Within r²SCAN, YGa intermetallic [Cmcm] is found to have a volume of the conventional unit cell (8 atoms) of 191.2 Å³ and a volume per atom of 23.90 Å³. SnO2 (tin oxide) [P6422] was studied in rigid-ion Morse (force field), where its volume of the conventional unit cell (9 atoms) equals 216.3 Å³. In2AlGaP3As [Cm] was studied in PET-OMat-S (machine-learned potential), where its volume of the conventional unit cell equals 386.0 Å³, its number of formula units Z equals 2 and its volume per atom equals 24.13 Å³. ScNi3H [P63/mmc] was studied in r²SCAN, where its volume of the conventional unit cell equals 103.3 Å³, its number of atoms in the cell equals 10 and its volume per atom equals 10.33 Å³. Within HSE06, NaBiO3 (sodium bismuth oxide) [P-31c] is found to have a volume of the conventional unit cell of 293.6 Å³ and a number of formula units Z of 4. Within r²SCAN, MnRuGe (manganese ruthenium germanide) [P-62m] is found to have a volume of the conventional unit cell (Z = 3) of 129.4 Å³ and a volume per atom of 14.38 Å³. Li3NbTeS3 [R3m] was studied in PET-OMAD-S (machine-learned potential), where its volume of the conventional unit cell (hexagonal axes) equals 682.2 Å³ and its number of formula units Z equals 3. Nd4N3S [Pm-3m] was studied in r2SCAN+rVV10, where its volume of the conventional unit cell (Z = 1) equals 150.1 Å³.